Simulation summary

| crystal | space group | method | energy of formation [eV per atom] |
|---|---|---|---|
| PbGe₃O₈ | Cmmm, no. 65 | r²SCAN | -1.57 |
| Ga₂Pt₃ | P3̄m1, no. 164 | GGA-PBEsol | -0.42 |
| Sn₃RuY | I4mm, no. 107 | mBEEF | -0.40 |
| GdNaSe₂ | R3̄m, no. 166 | r2SCAN+rVV10 | -1.96 |
| Ge₃Se₂S | C2/m, no. 12 | r²SCAN | -0.13 |
| Bi₈Ba₈AtCl₃₉ | P1, no. 1 | HSEsol | -1.73 |
| VAsO5 | C2 | r²SCAN | -1.52 |
| In₁₈TlSb₅S₃₆ | Pm, no. 6 | HSEsol | -0.55 |
| Cs2K2PdPtC4 | P41212 | r²SCAN | -0.09 |
| CsKAuP | P21/m | PBEsol+D3(BJ) | -0.52 |
| B4P2BiSb | P-4m2 | GGA-PBEsol | 0.23 |
| NpCs₅O₅ | C2/m, no. 12 | r2SCAN+rVV10 | -2.15 |
| Ga₃AuTi₁₂ | Pmmm, no. 47 | r²SCAN | -0.36 |
| Sc3AlSi2 | Immm | r2SCAN+rVV10 | -0.74 |
| BiAlCdTe | R3m, no. 160 | r²SCAN | -0.29 |
| LaIrIn3 | I4mm | SevenNet-0 (machine-learned potential) | -0.45 |